Simulation summary

Compound	Space group	System	Functional	Deformation potential constant for holes [eV]
Ag3AuIn2Ga2Te8	P-4	temperature: 900, bands: hse06, carriers: holes, doping: 19	strained cells' levels (r2SCAN, without spin-orbit coupling)	2.7